First-principles data

Mg2CrN3 (space group Cmc21) / r2SCAN / site-projected magnetic moment of Cr 0.90 Bohr magnetons
Ce2UPu3P6 (space group C2/m) / r2SCAN / site-projected magnetic moment of Ce 0.79 Bohr magnetons / site-projected magnetic moment of U 2.20 Bohr magnetons
Cr5Al (space group Cmmm) / r2SCAN / site-projected magnetic moment of Al -0.04 Bohr magnetons
BaCa2NiSr (space group P4/mmm, tetragonal) / r2SCAN / site-projected magnetic moment of Ba 0.16 Bohr magnetons / site-projected magnetic moment of Ni 0.36 Bohr magnetons
La2MgSr (space group P4mm, tetragonal) / r2SCAN / site-projected magnetic moment of Mg -0.07 Bohr magnetons
Ag2CeCsF8 (space group I422, tetragonal) / r2SCAN / site-projected magnetic moment of Ag 0.32 Bohr magnetons / site-projected magnetic moment of F 0.04 Bohr magnetons
Cs2WOF5 (space group I4mm) / r2SCAN+U / site-projected magnetic moment of W 0.36 Bohr magnetons / site-projected magnetic moment of O -0.06 Bohr magnetons
RbHg2NpBr8 (space group P-1) / r2SCAN+rVV10 / site-projected magnetic moment of Np 3.75 Bohr magnetons